First-principles data

Task: estimate the r2SCAN meta-GGA result for the calcium tin nitride Ca9Sn3N2 [P-3m1] (at T = 300 K) (remark: metallic, and in good metals electrons carry most of the heat; the lattice part leaves out scattering by electrons, so may be too high).
Answer: κL ∥ a (within one 100 nm grain) 2.4 W/(m·K), phonon thermal conductivity in the b direction inside one 100 nm grain 2.4 W/(m·K) and lattice thermal conductivity along the c axis within a single 100 nm grain 2.1 W/(m·K)

Q: What does r2SCAN+rVV10 give for InGeAsS [P3m1] (at T = 600 K)?
A: The κL ∥ a (within one 100 nm grain) is 6.3 W/(m·K), the phonon thermal conductivity in the b direction inside one 100 nm grain is 6.3 W/(m·K) and the lattice thermal conductivity along the c axis within a single 100 nm grain is 0.59 W/(m·K).

Task: estimate the r2SCAN meta-GGA result for SrTiSi3O9 [P-6c2] (at T = 300 K).
Answer: κL ∥ a (within one 100 nm grain) 2.0 W/(m·K), phonon thermal conductivity in the b direction inside one 100 nm grain 2.0 W/(m·K) and lattice thermal conductivity along the c axis within a single 100 nm grain 3.5 W/(m·K)

Q: What does r2SCAN meta-GGA give for BaSb2O6 [P-31m] (at 600 K)?
A: The κL ∥ a (within one 100 nm grain) is 4.3 W/(m·K), the phonon thermal conductivity in the b direction inside one 100 nm grain is 4.3 W/(m·K) and the lattice thermal conductivity along the c axis within a single 100 nm grain is 1.5 W/(m·K).

Task: estimate the r2SCAN meta-GGA result for AgAlSeS [I212121] (at T = 300 K).
Answer: κL ∥ a (within one 100 nm grain) 0.63 W/(m·K), phonon thermal conductivity in the b direction inside one 100 nm grain 0.66 W/(m·K) and lattice thermal conductivity along the c axis within a single 100 nm grain 0.59 W/(m·K)

Q: What does r2SCAN+rVV10 give for CsIn7S9 [Pmmn] (at 300 K)?
A: The κL ∥ a (within one 100 nm grain) is 1.8 W/(m·K), the phonon thermal conductivity in the b direction inside one 100 nm grain is 0.47 W/(m·K) and the lattice thermal conductivity along the c axis within a single 100 nm grain is 0.76 W/(m·K).

Q: What does r2SCAN+rVV10 give for the barium zinc hafnium sulfide Ba2ZnHfS5 [Cmc21] (at T = 600 K)?
A: The κL ∥ a (within one 100 nm grain) is 1.3 W/(m·K), the phonon thermal conductivity in the b direction inside one 100 nm grain is 0.48 W/(m·K) and the lattice thermal conductivity along the c axis within a single 100 nm grain is 0.59 W/(m·K).

Task: estimate the r2SCAN meta-GGA result for La2O2(SeO4) [C2/c] (at 600 K).
Answer: κL ∥ a (within one 100 nm grain) 1.3 W/(m·K), phonon thermal conductivity in the b direction inside one 100 nm grain 2.0 W/(m·K) and lattice thermal conductivity along the c axis within a single 100 nm grain 2.1 W/(m·K)

Q: What does r2SCAN meta-GGA give for the strontium platinum oxide Sr3PtO6 [R-3] (at T = 300 K)?
A: The κL ∥ a (within one 100 nm grain) is 3.2 W/(m·K), the phonon thermal conductivity in the b direction inside one 100 nm grain is 3.2 W/(m·K) and the lattice thermal conductivity along the c axis within a single 100 nm grain is 2.5 W/(m·K).

Task: estimate the r2SCAN+U result for FePdPt2O6 [Cmmm] (at 600 K).
Answer: κL ∥ a (within one 100 nm grain) 7.0 W/(m·K), phonon thermal conductivity in the b direction inside one 100 nm grain 6.3 W/(m·K) and lattice thermal conductivity along the c axis within a single 100 nm grain 13 W/(m·K)

Q: What does r2SCAN meta-GGA give for Sr3ScIrO6 [R-3c] (at 600 K)?
A: The κL ∥ a (within one 100 nm grain) is 2.1 W/(m·K), the phonon thermal conductivity in the b direction inside one 100 nm grain is 2.1 W/(m·K) and the lattice thermal conductivity along the c axis within a single 100 nm grain is 3.9 W/(m·K).

Task: estimate the r2SCAN+rVV10 result for the magnesium gallium selenide Mg3Ga2Se6 [R3] (at T = 600 K).
Answer: κL ∥ a (within one 100 nm grain) 1.4 W/(m·K), phonon thermal conductivity in the b direction inside one 100 nm grain 1.4 W/(m·K) and lattice thermal conductivity along the c axis within a single 100 nm grain 1.5 W/(m·K)

Q: What does r2SCAN meta-GGA give for indium tellurate [P321] (at T = 300 K)?
A: The κL ∥ a (within one 100 nm grain) is 4.1 W/(m·K), the phonon thermal conductivity in the b direction inside one 100 nm grain is 4.1 W/(m·K) and the lattice thermal conductivity along the c axis within a single 100 nm grain is 4.8 W/(m·K).

Task: estimate the r2SCAN meta-GGA result for beta-OsP4 [P-1] (at 600 K).
Answer: κL ∥ a (within one 100 nm grain) 6.4 W/(m·K), phonon thermal conductivity in the b direction inside one 100 nm grain 6.5 W/(m·K) and lattice thermal conductivity along the c axis within a single 100 nm grain 6.4 W/(m·K)

Task: estimate the r2SCAN meta-GGA result for SrRuTeO6 [P312] (at T = 300 K).
Answer: κL ∥ a (within one 100 nm grain) 4.3 W/(m·K), phonon thermal conductivity in the b direction inside one 100 nm grain 4.3 W/(m·K) and lattice thermal conductivity along the c axis within a single 100 nm grain 2.1 W/(m·K)

Task: estimate the r2SCAN+rVV10 result for Cu(O2)F [C2221] (at T = 300 K).
Answer: κL ∥ a (within one 100 nm grain) 12 W/(m·K), phonon thermal conductivity in the b direction inside one 100 nm grain 2.1 W/(m·K) and lattice thermal conductivity along the c axis within a single 100 nm grain 6.3 W/(m·K)

Task: estimate the r2SCAN+U result for CoGeRuO6 [P-31c] (at T = 300 K) (remark: metallic, and in good metals electrons carry most of the heat; the lattice part leaves out scattering by electrons, so may be too high).
Answer: κL ∥ a (within one 100 nm grain) 6.2 W/(m·K), phonon thermal conductivity in the b direction inside one 100 nm grain 6.2 W/(m·K) and lattice thermal conductivity along the c axis within a single 100 nm grain 4.5 W/(m·K)

Task: estimate the r2SCAN meta-GGA result for Sr3Mg2Cu2As4 [P-3m1] (at 300 K).
Answer: κL ∥ a (within one 100 nm grain) 3.3 W/(m·K), phonon thermal conductivity in the b direction inside one 100 nm grain 3.3 W/(m·K) and lattice thermal conductivity along the c axis within a single 100 nm grain 2.1 W/(m·K)

Q: What does r2SCAN+rVV10 give for Cs3Lu2Cl9 [R-3c] (at 300 K)?
A: The κL ∥ a (within one 100 nm grain) is 0.39 W/(m·K), the phonon thermal conductivity in the b direction inside one 100 nm grain is 0.39 W/(m·K) and the lattice thermal conductivity along the c axis within a single 100 nm grain is 0.41 W/(m·K).

Task: estimate the r2SCAN+rVV10 result for Ba5Sb3F [I4/mcm] (at T = 300 K).
Answer: κL ∥ a (within one 100 nm grain) 0.46 W/(m·K), phonon thermal conductivity in the b direction inside one 100 nm grain 0.46 W/(m·K) and lattice thermal conductivity along the c axis within a single 100 nm grain 0.40 W/(m·K)

Task: estimate the r2SCAN meta-GGA result for LiBC [P63/mmc] (at 600 K).
Answer: κL ∥ a (within one 100 nm grain) 56 W/(m·K), phonon thermal conductivity in the b direction inside one 100 nm grain 56 W/(m·K) and lattice thermal conductivity along the c axis within a single 100 nm grain 8.8 W/(m·K)

Task: estimate the r2SCAN meta-GGA result for diopside-type CaMgGe2O6 (at T = 300 K).
Answer: κL ∥ a (within one 100 nm grain) 2.9 W/(m·K), phonon thermal conductivity in the b direction inside one 100 nm grain 2.4 W/(m·K) and lattice thermal conductivity along the c axis within a single 100 nm grain 4.1 W/(m·K)

Task: estimate the r2SCAN meta-GGA result for ordered Mg0.5Cd0.5SiAs2 [I-4] (at T = 600 K).
Answer: κL ∥ a (within one 100 nm grain) 2.5 W/(m·K), phonon thermal conductivity in the b direction inside one 100 nm grain 2.5 W/(m·K) and lattice thermal conductivity along the c axis within a single 100 nm grain 2.0 W/(m·K)

Q: What does r2SCAN+rVV10 give for the barium strontium magnesium sulfide BaSrMgS3 [Pnma] (at T = 300 K)?
A: The κL ∥ a (within one 100 nm grain) is 1.4 W/(m·K), the phonon thermal conductivity in the b direction inside one 100 nm grain is 2.4 W/(m·K) and the lattice thermal conductivity along the c axis within a single 100 nm grain is 1.1 W/(m·K).